## FeH2Br5 (P21/m, monoclinic)
r2SCAN+U+rVV10 results
magnetic moment: 0.00 μB per formula unit

## BaYAgCuO5 (P4mm, tetragonal)
PBE results
remark: another spin order may be lower
magnetic moment: 0.51 μB per formula unit

## BiO(NO3) (Pcca)
r2SCAN+rVV10 results
magnetic moment: 0.00 μB per formula unit

## CaBeAl2B (I4mm, tetragonal)
r2SCAN results
magnetic moment: 0.00 μB per formula unit

## Zr2ON2 (Ibca)
r2SCAN results
magnetic moment: 0.00 μB per formula unit

## LiMg14AlO16 (P4/mmm, tetragonal)
r2SCAN results
magnetic moment: 0.00 μB per formula unit

## Cu2HgSnTeS3 (Cm, monoclinic)
HSE06 results
magnetic moment: 0.00 μB per formula unit

## CrNbF6 (P4/mmm, tetragonal)
r2SCAN+U results
magnetic moment: 1.57 μB per formula unit